formula, symmetry, theory, result
triclinic BaPb₃Ga₄O₁₀, "P1, No. 1", r2SCAN meta-GGA, unit cell volume 276.6 Å³; number of atoms in the cell 18
In4PSb3, P3m1, SevenNet-0 (machine-learned potential), unit cell volume (8 atoms) 271.9 Å³
Na2ZnSnTe4, I-4, r²SCAN+rVV10, volume of the unit cell (16 atoms) 555.3 Å³
trigonal Ag₂C₂N₂TeSe, "P3m1, No. 156", DFT (PBEsol), cell volume V 423.0 Å³; number of formula units Z 2; volume per atom 26.44 Å³